| Formula | Symmetry | Functional | Remark | Total magnetic moment [μB/formula unit] |
|---|---|---|---|---|
| AuSbO4 | C2/c, monoclinic | DFT-r2SCAN | - | 0.00 |
| tantalum vanadium selenide (TaV3Se8) | R-3m, rhombohedral | r²SCAN+rVV10 | - | 4.11 |
| lanthanum yttrium molybdenum oxide (La35YMo6O72) | P1, triclinic | DFT-r2SCAN | - | 0.00 |
| β-FeB | - | DFT-r2SCAN | - | 0.00 |
| lithium zinc aluminum phosphide (LiZnAlP2) | I2_12_12_1, orthorhombic | r²SCANh | - | 0.00 |
| NaSr2CuTi2Ta2O12 | P4_2/n, tetragonal | DFT-r2SCAN | - | 0.00 |
| NiTi | P31m | SCAN | - | 0.38 |
| scandium lead carbide (Sc3PbC) | Pm-3m, cubic | r²SCAN+rVV10 | - | 0.00 |
| Sr3CaV4O12 | I4/mmm | DFT-r2SCAN | the magnetic order is undecided | 0.00 |
| Cu16Zn8HfGe7S32 | P-4, tetragonal | r²SCANh | - | 0.00 |
| beryllium molybdenum nitride (BeMoN2) | P6_3mc, hexagonal | r²SCAN+rVV10 | - | 0.00 |
| CaMgSiO4 | C2/c, monoclinic | DFT-r2SCAN | - | 0.00 |